Computed values

compound  space group  case  method  remark  result  measured
Zn2AlNO2  Cmc21  -  GGA-PBEsol  -  lowest optical phonon at the zone centre (negative if imaginary) 111.6 cm⁻¹; mean electronic relative permittivity 4.576; long-wavelength refractive index (mean over directions) 2.139  -
Hg2P2Se6  C2/c  -  r2SCAN+rVV10  -  mean Bader charge (Hg) 0.45 e; mean Bader charge (P) 0.41 e; mean Bader charge (Se) -0.29 e  -
cadmium(II) telluride (CdTe)  P4/nmm  -  r2SCAN+rVV10  -  computed band gap 0.78 eV  CdTe (phase not stated): band gap = 1.5 eV (rounded value)
Rh3B  Cmcm  -  r²SCAN  -  bulk modulus 249 GPa  -
Cs3LuHf2Ge3TeO16  Cm  -  HSE06, on the structure from r2SCANh  -  electronic permittivity in HSE06 2.46  -
HfPt5  Cmmm  -  r²SCAN  -  resistivity times mean free path along worst axis 15.1 ×10⁻¹⁶ Ω m²  -
Gd2GeO5  Pnma  -  r²SCAN  -  field gradient Vzz (Ge) 8.95 ×10²¹ V/m²; field gradient's asymmetry (Ge) 0.56; quadrupole coupling size (Ge) 42.4 MHz; highest NQR line (Ge) 6.88 MHz  -
C13H20O2  Cc  -  r2SCAN+rVV10  -  volume 8.2 Å³ per atom  -
SrCaGaSn  Amm2  -  r²SCAN  -  elastic constant (C44) 21.4 GPa; elastic constant (C55) 29.1 GPa; elastic constant (C66) 35.8 GPa  -
La2PtTe  R3m  -  r2SCAN+rVV10  -  resistivity times mean free path along worst axis 171 ×10⁻¹⁶ Ω m²  -
Sr3RhIn3Sn2  P-62m  (10-10) surface, 13.3 Å film  HSE06  doubtful: it includes the strain energy of another functional's geometry  surface energy 0.67 J/m²  -
FeSi2  P4/mmm  (110) surface, 5.7 Å film  PBEsol+DMFT  -  computed band gap 0.00 eV  bulk FeSi2 (orthorhombic β, Cmce): band gap = 0.85 eV (298 K, direct)
cesium metazirconate (Cs2ZrO3)  Cmcm  holes  HSE06 + SOC  -  Seebeck coefficient at 300 K (doping 1e+18 per cm³) 744 μV/K; Seebeck coefficient at 300 K (doping 1e+19 per cm³) 546 μV/K; Seebeck coefficient at 300 K (doping 1e+20 per cm³) 351 μV/K; Seebeck coefficient at 300 K (doping 1e+21 per cm³) 174 μV/K  -
CdNiPuO6  C2/c  -  r2SCAN+U  -  energy above hull 77 meV/atom; density 7.53 g/cm³; formation energy with spin-orbit coupling -1.816 eV/atom  -
CdSn2As2  R-3m  -  r2SCAN+rVV10, for the best-conducting or the mean polarisation  -  photon energy at which transitions between bands give an ε2 of 1 for the best-conducting or the mean polarisation 0.52 eV  -
orthorhombic sodium perchlorate  -  holes  HSE06 + SOC  The holes are so heavy that they may hop rather than move in bands, which the calculation assumes  Seebeck coefficient at 300 K (doping 1e+18 per cm³) 799 μV/K; Seebeck coefficient at 300 K (doping 1e+19 per cm³) 601 μV/K; Seebeck coefficient at 300 K (doping 1e+20 per cm³) 403 μV/K; Seebeck coefficient at 300 K (doping 1e+21 per cm³) 210 μV/K  -
Ba3Au3Ga  C2/m  -  r²SCAN  metallic, and in good metals electrons carry most of the heat  bulk over shear modulus 2.77; longitudinal sound speed 2.40 km/s; transverse sound speed 1.18 km/s; mean sound speed 1.33 km/s; Debye temperature 126 K; minimum lattice thermal conductivity 0.27 W/(m K)  -
Fe2Pd2Ni5  C2/m  ε_biax = +1.5% in the (010) plane  GGA-PBEsol  -  density of states within about 0.2 eV of the Fermi level 0.838 states/eV per atom; spin polarisation near the Fermi level -61.29 %; largest spin moment on one atom 2.905 μB; energy relative to the unstrained cell 3.363 meV/atom; mean in-plane stress, positive in tension 2.901 GPa  -
Ba3Sb4O (011)  P21/c  Sb termination above Sb and Sb, from the bulk band edges  HSE06  -  surface ionization energy 3.74 eV  -
Rb2AgAsS4  P-1  -  r2SCAN+rVV10  -  elastic constant (C45) 1.4 GPa; elastic constant (C46) -1.7 GPa; elastic constant (C56) 0.9 GPa  -
MgGa5  Cmmm  -  r²SCAN  -  interband ε2 (3 eV) 6.1; interband ε2 (5 eV) 1.2  -
AuMo6Se6  C2/m  -  r2SCAN+rVV10  -  mean Bader charge (Au) 0.02 e; mean Bader charge (Mo) 0.66 e; mean Bader charge (Se) -0.67 e  -
alpha-gallium monotelluride  -  2D form, 2-layer stack  MACE-MPA-0+D3(BJ) (machine-learned potential)  -  cleavage energy 0.34 J/m²  -
WO(Se2O5)(SeO3)  Cc  -  r2SCAN+rVV10  -  hole density of states mass 10 m_e; effective density of valence states at 300 K 8.5e+20 per cm³; distance to the next valence band 0.00 eV  -